Calculated properties

| formula | space group | method | result |
|---|---|---|---|
| SrPtAs | P63/mmc | PET-OMat-S (machine-learned potential) | unit-cell volume 145.3 Å³; number of formula units Z 2 |
| CrB-type NiB | - | LDA | conventional cell volume 61.29 Å³; number of formula units Z 4 |
| Zr₂Pt₂GaP | I4̄2d, #122 | r2SCAN+rVV10 | unit-cell volume 456.1 Å³; number of atoms in the cell 24; volume per atom 19.01 Å³ |
| Ra2HfO4 | P21/c | HSE06 | cell volume 577.9 Å³; number of atoms in the cell 28 |
| SrSiSO6 | P312 | r²SCAN | volume of the conventional unit cell (9 atoms) 99.61 Å³; volume per atom 11.07 Å³ |
| NaTaO2 | P63/mmc | r²SCAN | conventional cell volume (Z = 2) 86.60 Å³; volume per atom 10.82 Å³ |
| HfZr₃N₄O₂ | Amm2, #38 | HSE06 | unit cell volume (20 atoms) 349.9 Å³ |
| siderite (FeCO₃) | R3̄c, #167 | vdW-DF2 | volume of the conventional unit cell (hexagonal axes) 311.4 Å³; number of formula units Z 6 |
| C15 ZrFe₂ | - | PBEsol | unit cell volume (Z = 8) 331.9 Å³; volume per atom 13.83 Å³ |
| Ba₂TiSnO₆ | Fm3̄m, #225 | r²SCAN | volume of the unit cell (Z = 4) 537.8 Å³ |
| Ba₃SrAsBiO | Imm2, #44 | r²SCAN | volume of the conventional unit cell 476.9 Å³; number of atoms in the cell 14; volume per atom 34.06 Å³ |
| ZrS₂ | C2/m, #12 | r²SCAN | cell volume V (18 atoms) 417.7 Å³; volume per atom 23.20 Å³ |